DFT results

Compound & Symmetry & measured & Method & Result \\
\hline
Sr-Pt-Ga compound Sr3Pt7Ga2 & R-3m & - & DFT-r2SCAN & energy above the convex hull 3 meV per atom; cohesive energy of the solid 5.18 eV per atom; density of states at the Fermi energy 0.36 per eV per atom; γ_bare 10.1 mJ/(mol K²); ρ 12.71 g/cc; spin-orbit-corrected formation energy per atom -0.909 eV per atom \\
V-Rh-Sn compound VRh6Sn & P4/mmm & - & DFT-r2SCAN & energy above the convex hull 0.0 meV per atom; cohesive energy of the solid 5.44 eV per atom; density of states at the Fermi energy 0.59 per eV per atom; γ_bare 11.04 mJ/(mol K²); ρ 11.46 g/cc; spin-orbit-corrected formation energy per atom -0.367 eV per atom \\
scandium niobium carbide Sc2Nb2C3 & C2/m & - & DFT-r2SCAN & energy above the convex hull 65 meV per atom; cohesive energy of the solid 6.93 eV per atom; density of states at the Fermi energy 0.46 per eV per atom; γ_bare 7.63 mJ/(mol K²); ρ 5.41 g/cc \\
Sc6PtP2S3 & C2/m & - & DFT-r2SCAN & energy above the convex hull 70 meV per atom; cohesive energy of the solid 5.61 eV per atom; density of states at the Fermi energy 0.48 per eV per atom; γ_bare 13.4 mJ/(mol K²); ρ 4.64 g/cc; spin-orbit-corrected formation energy per atom -1.815 eV per atom \\
Pd-Au-Bi compound Pd6AuBi & P4/mmm & - & DFT-r2SCAN & energy above the convex hull 10 meV per atom; cohesive energy of the solid 3.96 eV per atom; density of states at the Fermi energy 0.69 per eV per atom; γ_bare 13.04 mJ/(mol K²); ρ 13.28 g/cc; spin-orbit-corrected formation energy per atom -0.147 eV per atom \\
Nb-W-Cr-Mn compound NbWCrMn & F-43m & - & DFT-r2SCAN & energy above the convex hull 152 meV per atom; cohesive energy of the solid 5.16 eV per atom; density of states at the Fermi energy 0.36 per eV per atom; γ_bare 3.40 mJ/(mol K²); ρ 11.47 g/cc; spin-orbit-corrected formation energy per atom 0.119 eV per atom \\
Sc-Pt-In compound Sc4PtIn12 & Im-3m & - & DFT-r2SCAN & energy above the convex hull 97 meV per atom; cohesive energy of the solid 3.35 eV per atom; density of states at the Fermi energy 0.29 per eV per atom; γ_bare 11.4 mJ/(mol K²); ρ 7.51 g/cc; spin-orbit-corrected formation energy per atom -0.374 eV per atom \\
lithium platinum oxide Li5PtO5 & C2/m & - & DFT-r2SCAN & energy above the convex hull 48 meV per atom; cohesive energy of the solid 4.11 eV per atom; density of states at the Fermi energy 0.26 per eV per atom; γ_bare 6.8 mJ/(mol K²); ρ 4.99 g/cc; spin-orbit-corrected formation energy per atom -1.611 eV per atom \\
Sc-Zn-Ga compound Sc2ZnGa9 & P4/mmm & - & DFT-r2SCAN & energy above the convex hull 83 meV per atom; cohesive energy of the solid 3.19 eV per atom; density of states at the Fermi energy 0.41 per eV per atom; γ_bare 11.8 mJ/(mol K²); ρ 6.39 g/cc \\
Zr2GeSb & R-3m & - & DFT-r2SCAN & energy above the convex hull 35 meV per atom; cohesive energy of the solid 5.26 eV per atom; density of states at the Fermi energy 0.50 per eV per atom; γ_bare 4.72 mJ/(mol K²); ρ 6.90 g/cc; spin-orbit-corrected formation energy per atom -0.814 eV per atom \\
Y-Zr-Ir compound YZr2Ir3 & P4/mmm & - & DFT-r2SCAN & energy above the convex hull 58 meV per atom; cohesive energy of the solid 7.03 eV per atom; density of states at the Fermi energy 0.75 per eV per atom; γ_bare 10.68 mJ/(mol K²); ρ 12.56 g/cc; spin-orbit-corrected formation energy per atom -0.874 eV per atom \\
titanium monoboride (TiB) & Pnma & cohesive energy 279 kcal/mol (298 K), Sommerfeld coefficient 2.96 mJ/(mol K²), density 4.52 g/cm³ & DFT-r2SCAN & energy above the convex hull 0.0 meV per atom; cohesive energy of the solid 6.33 eV per atom; density of states at the Fermi energy 0.45 per eV per atom; γ_bare 2.14 mJ/(mol K²); ρ 4.60 g/cc \\
YScRu & I4mm & - & DFT-r2SCAN & energy above the convex hull 51 meV per atom; cohesive energy of the solid 5.21 eV per atom; density of states at the Fermi energy 0.38 per eV per atom; γ_bare 2.67 mJ/(mol K²); ρ 5.78 g/cc \\
thallium selenide TlSe3 & Aea2 & - & r2SCAN+rVV10 & energy above the convex hull 77 meV per atom; cohesive energy of the solid 2.72 eV per atom; density of states at the Fermi energy 0.60 per eV per atom; γ_bare 5.68 mJ/(mol K²); ρ 6.53 g/cc; spin-orbit-corrected formation energy per atom -0.080 eV per atom \\
Sc2Ag3Sn3 & Pmmm & - & DFT-r2SCAN & energy above the convex hull 57 meV per atom; cohesive energy of the solid 3.62 eV per atom; density of states at the Fermi energy 0.33 per eV per atom; γ_bare 6.24 mJ/(mol K²); ρ 7.73 g/cc; spin-orbit-corrected formation energy per atom -0.317 eV per atom \\
titanium telluride Ti2Te & I4/mmm & - & DFT-r2SCAN & energy above the convex hull 139 meV per atom; cohesive energy of the solid 4.33 eV per atom; density of states at the Fermi energy 0.65 per eV per atom; γ_bare 4.62 mJ/(mol K²); ρ 6.78 g/cc; spin-orbit-corrected formation energy per atom -0.444 eV per atom \\